Formula	Method	Remark	Result
amorphous Si40Al31Hf29 oxynitride with 39% N	r2SCAN+rVV10	a learned potential made the glass; this method failed its lab check; its conductivities tend to be low	κ_AF(100 K) 0.350 W m⁻¹ K⁻¹; κ_AF(150 K) 0.531 W m⁻¹ K⁻¹; κ_AF(200 K) 0.673 W m⁻¹ K⁻¹; κ_AF(250 K) 0.783 W m⁻¹ K⁻¹; κ_AF(400 K) 0.976 W m⁻¹ K⁻¹; κ_AF(500 K) 1.04 W m⁻¹ K⁻¹
SiCNH glass (atomic ratio Si:C:N:H = 8:63:7:22, mass density 1.987 g cm⁻³)	r2SCAN+rVV10	a learned potential made the glass; this method failed its lab check; its conductivities tend to be low	κ_AF(100 K) 0.361 W m⁻¹ K⁻¹; κ_AF(150 K) 0.575 W m⁻¹ K⁻¹; κ_AF(200 K) 0.755 W m⁻¹ K⁻¹; κ_AF(250 K) 0.901 W m⁻¹ K⁻¹; κ_AF(400 K) 1.19 W m⁻¹ K⁻¹; κ_AF(500 K) 1.29 W m⁻¹ K⁻¹
Te0.51Ge0.49 glass	r2SCAN+rVV10	a learned potential made the glass; this method failed its lab check; its conductivities tend to be low	κ_AF(600 K) 0.178 W m⁻¹ K⁻¹
Se0.57As0.34In0.09 glass	r2SCAN+rVV10	a learned potential made the glass; this method failed its lab check; its conductivities tend to be low	κ_AF(100 K) 0.140 W m⁻¹ K⁻¹; κ_AF(150 K) 0.149 W m⁻¹ K⁻¹; κ_AF(200 K) 0.153 W m⁻¹ K⁻¹; κ_AF(250 K) 0.155 W m⁻¹ K⁻¹; κ_AF(400 K) 0.157 W m⁻¹ K⁻¹; κ_AF(500 K) 0.158 W m⁻¹ K⁻¹
Ta0.83Bi0.17Ox glass	r2SCAN+rVV10	a learned potential made the glass; this method failed its lab check; its conductivities tend to be low	κ_AF(600 K) 0.746 W m⁻¹ K⁻¹
Nb0.61Si0.26Zr0.13O2.3 glass	r2SCAN+rVV10	a learned potential made the glass; the cells have voids; this method failed its lab check; its conductivities tend to be low	κ_AF(100 K) 0.381 W m⁻¹ K⁻¹; κ_AF(150 K) 0.513 W m⁻¹ K⁻¹; κ_AF(200 K) 0.607 W m⁻¹ K⁻¹; κ_AF(250 K) 0.676 W m⁻¹ K⁻¹; κ_AF(400 K) 0.799 W m⁻¹ K⁻¹; κ_AF(500 K) 0.842 W m⁻¹ K⁻¹
indium tin zinc oxide glass (Sn/(In+Sn+Zn) = 0.28, Zn/(In+Sn+Zn) = 0.2)	r2SCAN+rVV10	a learned potential made the glass; this method failed its lab check; its conductivities tend to be low	κ_AF(600 K) 0.882 W m⁻¹ K⁻¹
silicon lanthanum aluminum oxynitride glass (Si0.52La0.35Al0.13O0.936N0.55)	r2SCAN+rVV10	a learned potential made the glass; this method failed its lab check; its conductivities tend to be low	κ_AF(600 K) 0.853 W m⁻¹ K⁻¹
BCNH glass (atomic ratio B:C:N:H = 45:5:40:10, mass density 2.497 g cm⁻³)	r2SCAN+rVV10	a learned potential made the glass; this method failed its lab check; its conductivities tend to be low	κ_AF(100 K) 0.433 W m⁻¹ K⁻¹; κ_AF(150 K) 0.771 W m⁻¹ K⁻¹; κ_AF(200 K) 1.10 W m⁻¹ K⁻¹; κ_AF(250 K) 1.39 W m⁻¹ K⁻¹; κ_AF(400 K) 2.02 W m⁻¹ K⁻¹; κ_AF(500 K) 2.27 W m⁻¹ K⁻¹
silicon aluminum oxynitride glass (Si0.95Al0.05O1.34N0.423)	r2SCAN+rVV10	a learned potential made the glass; this method failed its lab check; its conductivities tend to be low	κ_AF(100 K) 0.444 W m⁻¹ K⁻¹; κ_AF(150 K) 0.654 W m⁻¹ K⁻¹; κ_AF(200 K) 0.806 W m⁻¹ K⁻¹; κ_AF(250 K) 0.918 W m⁻¹ K⁻¹; κ_AF(400 K) 1.12 W m⁻¹ K⁻¹; κ_AF(500 K) 1.19 W m⁻¹ K⁻¹
Te0.39Se0.38Ge0.12Sn0.11 glass	r2SCAN+rVV10	a learned potential made the glass; this method failed its lab check; its conductivities tend to be low	κ_AF(600 K) 0.136 W m⁻¹ K⁻¹